Calculated properties

Formula & Space group & System & Method & Remark & Result \\
\hline
Ba₂CuZnSn₂ & P6̄m2 & - & r²SCAN & - & intensity reflection coefficient at 450 nm 29 %; intensity reflection coefficient at 550 nm 41 %; intensity reflection coefficient at 633 nm 55 %; intensity reflection coefficient at 650 nm 55 % \\
Bi₂ZnCrO₆ & Cm & - & r2SCAN+U & - & magnitude of the Cr spin magnetic moment with spin-orbit coupling 1.60 μB \\
Al₃P₂As & I4̄m2 & biaxially strained by +1% in the (001) plane & GFN1-xTB (tight binding) & - & softest optical mode frequency at q = 0 (negative if unstable) 84.23 cm^-1 \\
Y₃OsZn₂ & P4/mmm & - & HSE06 & without LO-TO splitting & top zone-centre optical mode 211 cm^-1 \\